Calculated properties

Formula & Symmetry & System & Method & Remark & Result & lab value \\
\hline
α-sodamide & - & - & DFT-r2SCAN & - & density 1.44 g cm⁻³ & density 1.39 g/cm³ (orthorhombic) \\
As$_{43}$Sb$_{18}$Se$_{39}$ glass & - & - & r2SCAN+rVV10 & a learned potential made the glass & density 4.94 g cm⁻³ & - \\
Ag$_{13}$Se$_{10}$Si$_{10}$Te$_{67}$ glass & - & - & r2SCAN+rVV10 & a learned potential made the glass & density 5.727 g cm⁻³; Young modulus 23.791 GPa; mean coordination number (MCN) 3.100; bond length averaged over all bonds 2.744 angstrom; E$_{form}$ 0.023 eV atom⁻¹ & - \\
InAs$_7$Se$_{12}$ & Pmc2$_1$, No. 26 & - & r2SCAN+rVV10 & - & density 5.19 g cm⁻³; decomposition energy (negative if stable) 52 meV/atom; cohesive energy per atom 2.98 eV atom⁻¹ & - \\
PrMo$_2$Si$_2$C & P4/mmm, No. 123 & - & DFT-r2SCAN & - & density 6.86 g cm⁻³; decomposition energy (negative if stable) 0 meV/atom; DOS(E$_F$) 0.46 per eV per atom & - \\
In2TeS2 & I41md & - & r2SCAN+rVV10 & - & density 4.52 g cm⁻³; decomposition energy (negative if stable) 35 meV/atom; cohesive energy per atom 3.41 eV atom⁻¹ & - \\
NaTeF$_5$ (sodium pentafluorotellurate(IV)) & Pnma, No. 62 & - & r2SCAN+rVV10 & - & density 3.97 g cm⁻³; decomposition energy (negative if stable) -40 meV/atom; cohesive energy per atom 3.70 eV atom⁻¹ & - \\
WIrRhAl & I4/mmm, No. 139 & - & DFT-r2SCAN & - & density 14.98 g cm⁻³; average distance from each atom to its closest neighbor 2.610 angstrom; a-axis length 4.002 angstrom; lattice parameter c 14.00 angstrom; average distance d$_{avg}$ from Rh to the 12 nearest atoms 2.717 angstrom; average distance d$_{avg}$ from Ir to the 12 nearest atoms 2.717 angstrom & - \\
Sr$_2$CoRuO$_6$ & C2/m, No. 12 & - & r2SCAN+U & - & density 5.98 g cm⁻³; decomposition energy (negative if stable) -4 meV/atom & - \\
SiO$_2$ (silicon dioxide) & Pn-3m, No. 224 & - & DFT-r2SCAN & - & density 3.71 g cm⁻³; decomposition energy (negative if stable) 338 meV/atom; cohesive energy per atom 6.13 eV atom⁻¹ & SiO2 (hexagonal quartz-like): density 2.65 g/cm³; SiO2 (phase not stated): cohesive energy 6.25 eV per atom (from heats of formation and atomization) \\
BiNb2O7 & P21/c & - & r2SCAN+rVV10 & - & density 6.26 g cm⁻³; decomposition energy (negative if stable) 39 meV/atom; cohesive energy per atom 6.01 eV atom⁻¹ & - \\
Ta$_4$NbC$_4$ & I4/m, No. 87 & - & DFT-r2SCAN & - & density 13.12 g cm⁻³; decomposition energy (negative if stable) 11 meV/atom; cohesive energy per atom 8.34 eV atom⁻¹; DOS(E$_F$) 0.33 per eV per atom & - \\
CsPdC$_2$N$_2$Br & I4/mmm, No. 139 & - & DFT-r2SCAN & - & density 3.527 g cm⁻³; average distance from each atom to its closest neighbor 1.939 angstrom; a-axis length 7.213 angstrom; lattice parameter c 13.44 angstrom; average distance d$_{avg}$ from Pd to the 4 nearest atoms 1.969 angstrom & - \\
WOSe & Imm2 & - & r2SCAN+rVV10 & - & density 9.38 g cm⁻³; decomposition energy (negative if stable) 113 meV/atom; cohesive energy per atom 5.92 eV atom⁻¹ & - \\
Fe$_5$Ni$_7$ & P4/mmm, No. 123 & - & DFT-r2SCAN & - & density 8.64 g cm⁻³; decomposition energy (negative if stable) 2 meV/atom; cohesive energy per atom 4.77 eV atom⁻¹; DOS(E$_F$) 0.53 per eV per atom & - \\
amorphous Si66Zr19La15 oxynitride with 35% N & - & - & r2SCAN+rVV10 & a learned potential made the glass & density 3.97 g cm⁻³ & - \\
Al$_{0.45}$Y$_{0.24}$Si$_{0.19}$Hf$_{0.12}$O$_x$N$_y$ glass (N/(N+O) = 0.19) & - & - & r2SCAN+rVV10 & a learned potential made the glass & density 4.50 g cm⁻³ & - \\
Ge$_{14}$In$_{20}$S$_{16}$Se$_{50}$ glass & - & - & r2SCAN+rVV10 & a learned potential made the glass & density 4.55 g cm⁻³ & - \\
Ni$_2$Cu$_4$Sn$_5$ & C2/c, No. 15 & - & DFT-r2SCAN & - & density 8.60 g cm⁻³; decomposition energy (negative if stable) 9 meV/atom; cohesive energy per atom 3.80 eV atom⁻¹; DOS(E$_F$) 0.31 per eV per atom & - \\
U$_2$Pt$_2$Sn & P4$_2$/mnm, No. 136 & - & DFT-r2SCAN & - & density 14.50 g cm⁻³; decomposition energy (negative if stable) -31 meV/atom; cohesive energy per atom 5.94 eV atom⁻¹; DOS(E$_F$) 0.77 per eV per atom & - \\
fcc iridium & - & -1.5% equibiaxial strain in (110) & DFT-r2SCAN & - & density 22.80 g cm⁻³; average distance from each atom to its closest neighbor 2.683 angstrom; minimum first-shell coordination distance d$_{min}$ of Ir 2.683 angstrom; longest center-to-vertex distance in the Ir coordination polyhedron 2.750 angstrom; perpendicular strain ε$_⊥$ along the (110) normal 0.955 % & unstrained Ir (Fm-3m): density 22.4 g/cm³ (298 K, rounded value) \\
CsScP$_2$Se$_7$ & C2, No. 5 & - & r2SCAN+rVV10 & - & density 4.09 g cm⁻³ & - \\
Ca4ZnCu5Ga2 & Amm2 & - & DFT-r2SCAN & - & density 5.268 g cm⁻³; average distance from each atom to its closest neighbor 2.773 angstrom; a-axis length 8.546 angstrom; unit-cell parameter b 5.414 angstrom; lattice parameter c 9.305 angstrom; mean Ga-site bond distance (CN = 6) 2.641 angstrom & - \\
La$_{0.49}$Zr$_{0.3}$Al$_{0.21}$O$_{1.65}$ glass & - & - & r2SCAN+rVV10 & a learned potential made the glass & density 5.523 g cm⁻³; Young modulus 102.360 GPa; mean cation coordination number 6.229; bond length averaged over all bonds 2.285 angstrom; E$_{form}$ -3.631 eV atom⁻¹ & - \\